MgNiSi [Pnma] was studied in r2SCAN meta-GGA, where its cell volume per atom equals 14 Å3/atom.
Within r2SCAN meta-GGA, Fe5Ni7 [C2/m] is found to have a single-crystal elastic constant C46 of 2.0 GPa.
Y₂MgAu₃Zn₄ [P-4m2] was studied in r2SCAN meta-GGA, where its real part of the relative permittivity at 633 nm equals -11 and its imaginary relative permittivity (2nk) at 633 nm equals 9.7.
Within r2SCAN meta-GGA, Sn₂OF₅ [C2/m] is found to have a Fröhlich coupling constant α for electrons of 3.82, an electron polaron binding energy of 156 meV, an e⁻ polaron eff. mass of 1.2 m₀, a Fröhlich coupling constant α for holes of 8.70 and an average LO phonon energy of 39 meV.
Within HSE06 hybrid DFT, ZrNbMoCu [F-43m] is found to have a calculated energy band gap of 0.0 eV.
Within r2SCAN meta-GGA, Ca₂MgZn₅ [Cmcm] is found to have a spectral width of the hyperbolic regime of 0.00 eV and an average interband contribution to Im(ε) in the 800–2500 nm range of 51.
holmium cobaltite [Pnma] was studied in r2SCAN+D3, where its E_form equals -2.7 eV per atom.
Within r2SCAN meta-GGA, Ca₂MnRuO₆ [P2₁/c] is found to have an E_form of -2.4 eV per atom.
Within r2SCAN+rVV10 with HSE06 band edges, Se on As's site in As2SO6 [P21212] (in the growth that favours it most) is found to have a midgap formation energy of 0.88 eV.
NdPt2Ge2 [I4/mmm] was studied in r2SCAN meta-GGA (remark: doubtful: the cell isn't fully relaxed), where its E_form equals -0.9 eV per atom.
TiNiAuZn [F-43m] was studied in r2SCAN meta-GGA, where its N(E_F) equals 0.75 per eV per atom.
Within r2SCAN meta-GGA, Sc₄Ta₂In₃N₃ [C2/c] is found to have a N(E_F) of 0.25 per eV per atom.
Mn₂OsAl₃ [P4/mmm] was studied in MACE-MPA-0 (machine-learned potential), where its cell volume per atom equals 14 Å3/atom.
InGaN₂ [R-3m] (+1.6% biaxial (10-10) strain at constant perpendicular cell length) was studied in GFN1-xTB (tight binding), where its energy relative to the unstrained structure equals 5.429 meV per atom and its direction-averaged in-plane stress σ_ip (positive for tension) equals 4.163 GPa.
KNaFe₂Cl₈ [C2/m] was studied in r2SCAN+U+rVV10, where its E_form equals -1.4 eV per atom.
The (N(O) + Nb(Zr)) complex in monoclinic zirconia [P2₁/c] was studied in r2SCAN meta-GGA (remark: N_O–Nb_Zr(+6) may not be converged; N_O–Nb_Zr(+5) may not be converged), where its transition level ε(+6/+5) measured from the VBM equals 0.12 eV.